| Formula | Space group | Functional | DOS(E_F) [per eV per atom] |
|---|---|---|---|
| tetragonal LaRu2SnP | No. 129 | DFT-r2SCAN | 0.70 |